Calculated properties

| Compound | Space group | Functional | Remark | Result |
|---|---|---|---|---|
| trigonal Al₂H₈Mg | P3̄m1 | rev-vdW-DF2 | - | unit cell volume 137.1 Å³; number of atoms in the cell 11 |
| Ni3Sn-type AlLa₃ | P6₃/mmc | GGA-PBE | - | cell volume (Z = 2) 247.5 Å³ |
| rhombohedral HIOZr | R3̄m | HSE06+D3(BJ) | - | unit cell volume (hexagonal axes) 360.1 Å³; number of atoms in the cell 24 |
| hexagonal ScTe | P6₃/mmc | r²SCAN | - | unit-cell volume (8 atoms) 203.2 Å³; volume per atom 25.40 Å³ |
| rhombohedral ordered Ba₀.₂₅Ca₀.₇₅Si₂ | R32 | HSE | - | volume of the conventional unit cell (hexagonal axes, 36 atoms) 807.5 Å³ |
| rhombohedral O₁₁S₂V₂ | R32 | r2SCAN+rVV10 | - | volume of the unit cell (hexagonal axes) 518.0 Å³; number of formula units Z 3 |
| monoclinic Al₅Cu₃Ir₂ | C2/m | HSE | - | cell volume V 289.5 Å³; number of formula units Z 2 |
| B1 TeY | - | optPBE-vdW | - | unit cell volume (8 atoms) 237.5 Å³ |
| orthorhombic Cd₃SSe₂ | Immm | LDA | - | volume of the conventional unit cell (Z = 2) 253.1 Å³ |
| hexagonal AlFeU | P6̄2m | r²SCAN | - | conventional cell volume (9 atoms) 155.3 Å³; volume per atom 17.26 Å³ |
| orthorhombic Si₂W | Fmmm | r2SCAN+SOC | - | volume of the conventional unit cell (Z = 4) 160.9 Å³ |
| orthorhombic Nb₂O₅ | Cmmm | PET-OMAD-S (machine-learned potential) | - | unit cell volume (14 atoms) 192.7 Å³ |
| YZrOs4 | P-3m1 | GGA-PBE | - | unit-cell volume (Z = 2) 210.2 Å³ |
| rhombohedral C₄CrTiV₂ | R3m | PET-OMat-S (machine-learned potential) | - | unit-cell volume (hexagonal axes) 219.2 Å³; number of formula units Z 3 |
| HfSnO4 | P2/c | r2SCANh | - | unit cell volume 144.0 Å³; number of formula units Z 2 |
| monoclinic Cd₃Hg₂MgTe₆ | C2 | HSE | - | cell volume (24 atoms) 842.2 Å³ |
| orthorhombic Nb₃Ni₈V | Immm | GGA-PBEsol | doubtful: it relaxed to a cell whose proportions differ from the given one's by over 8% | unit-cell volume 298.0 Å³; number of formula units Z 2 |
| orthorhombic C₂Nb₄Rh | Cmcm | r²SCAN | - | conventional cell volume 390.9 Å³; number of formula units Z 4 |
| rhombohedral Au₆SiSr₂Zn | R3̄m | r²SCAN | - | unit cell volume (hexagonal axes, 30 atoms) 681.0 Å³ |
| cubic RhRu | Pm3̄m | SCAN | doubtful | cell volume V (Z = 1) 28.80 Å³ |
| rhombohedral InO₆SbSc₂ | R3 | GGA-PBEsol | - | unit-cell volume (hexagonal axes, 30 atoms) 378.0 Å³ |
| cubic CsO₃Ta | - | SCAN+rVV10 | - | unit cell volume (5 atoms) 68.85 Å³ |
| FeCo2NiPd | P1 | GGA-PBEsol | - | volume of the conventional unit cell (5 atoms) 57.49 Å³ |
| La2NiAs2 | I4/mmm | LDA | - | cell volume V 249.7 Å³; number of atoms in the cell 10 |
| hexagonal Al₅Mo | P6̄2m | HSE | - | unit-cell volume 92.00 Å³; number of atoms in the cell 6 |
| hexagonal GeIr₆Si₂ | P6̄ | r²SCAN | - | volume of the unit cell 129.0 Å³; number of formula units Z 1; volume per atom 14.33 Å³ |
| cubic Co₂MgNb | Fm3̄m | WC | - | unit cell volume 214.4 Å³; number of atoms in the cell 16; volume per atom 13.40 Å³ |
| Y2CoNi3Ge4 | P-4m2 | GGA-PBEsol | - | cell volume V 154.1 Å³; number of atoms in the cell 10 |
| hexagonal B₂Ir₃Mg | P6₂22 | r²SCAN | - | conventional cell volume 225.4 Å³; number of formula units Z 3 |
| monoclinic CO₅Ti₄ | C2/m | r²SCAN | - | unit-cell volume (Z = 2) 216.8 Å³; volume per atom 10.84 Å³ |
| In12Ga11Si2P23 | P3m1 | r2SCANh | - | cell volume (48 atoms) 1098 Å³ |
| monoclinic Cl₆Hg₂KTl | C2/c | r2SCAN+rVV10 | - | volume of the conventional unit cell 1135 Å³; number of atoms in the cell 40 |